Formula	Symmetry	System	Theory	Result
trigonal SrAs₂O₆	P-31m	-	DFT (PBEsol)	average high-frequency dielectric constant 3.535; n_∞ (orientational average) 1.880; optical birefringence (extraordinary minus ordinary) -0.179
cubic Cd₄Al₆MoO₁₆	I-43m	oxygen-site fluorine (F_O), growth environment most conducive to this defect, lattice site 8c (0.11, 0.11, 0.11)	r2SCAN with HSE06 band edges	midgap formation energy -0.11 eV
VPd8Cu2	C2/m	-	r2SCAN meta-GGA	ρλ along the worst axis 16.4 ×10⁻¹⁶ Ω m²; degree of spin polarization of the current -18 %
Cr	Im-3m	+0.5% biaxial strain in the (001) plane	MEAM (force field)	energy difference ΔE with respect to the unstrained lattice 0.710 meV per atom; half-trace of the in-plane stress tensor (compression negative) 1.894 GPa
orthorhombic Ga₂TaSbO₈	Cmmm	at p = 9 GPa	BLYP	computed electronic band gap 1.7 eV
monoclinic Ge₈H₁₉AlCl₂N₂	P2₁	-	rVV10	G_Hill 3.03 GPa; modulus of elasticity (Hill average) 8.11 GPa; Poisson's ratio from the Hill-averaged bulk and shear moduli 0.339
MnCo	R-3m	-	r2SCAN meta-GGA	CIE 1976 lightness 80; CIELAB a* (+ red, − green) 2; CIELAB b* 1; C* 3
rhombohedral CdGa₄Sb₄Se	R3m	-	r2SCAN+rVV10	mass per unit volume 5.59 g/cm^3; energy relative to competing phases 7 meV per atom; cohesive energy E_c 3.04 eV atom⁻¹